When the junction between Si1−xGex (x = 0.875) and GaP1−xSbx (x = 0.5) (substrate: GaAs(110)) is calculated with HSE06 + spin-orbit coupling, the hole barrier from the first layer into the second is 0.117 eV, the computed first layer's gap is 0.764 eV and the computed second layer's gap is 1.06 eV. We ran a dielectric-dependent hybrid + spin-orbit coupling on the junction between AgTaxNb1−xO3 (x = 0.25) and lead hafnate (substrate: NdScO3(001)) and found that its hole barrier from the first layer into the second is -0.0309 eV, its computed first layer's gap is 2.35 eV and its computed second layer's gap is 3.10 eV.